Computed values

| Compound | Space group | Method | Result |
|---|---|---|---|
| Cs2BaV4O12 | P4/mmm | DFT-r2SCAN | unit-cell volume (Z = 1) 375.0 Å³ |
| As$_2$Te$_2$Se | R3m | SevenNet-l3i5+D3(BJ) (machine-learned potential) | unit cell volume (hexagonal axes) 370.6 Å³; number of atoms in the cell 15 |
| Mg$_5$Pd | P4/mmm | DFT-PBEsol | volume of the conventional unit cell 120.4 Å³; number of formula units Z 1; volume per atom 20.07 Å³ |
| SnGeSi2O8 | Cmmm | optB88-vdW | cell volume 226.9 Å³; number of formula units Z 2; volume per atom 9.456 Å³ |
| Co2VGa | P4/mmm | DFT-r2SCAN | unit cell volume 47.44 Å³; number of atoms in the cell 4; volume per atom 11.86 Å³ |
| Cs$_2$ZnMn$_2$S$_4$ | P4$_2$/nnm | r²SCAN+rVV10 | unit-cell volume (18 atoms) 462.4 Å³; volume per atom 25.69 Å³ |
| Ta$_2$NbZn | P4/mmm | DFT-r2SCAN | unit-cell volume (4 atoms) 67.88 Å³; volume per atom 16.97 Å³ |
| LaNiBe$_4$ | P$\bar{6}$m2 | r²SCAN+rVV10 | unit-cell volume (6 atoms) 78.84 Å³; volume per atom 13.14 Å³ |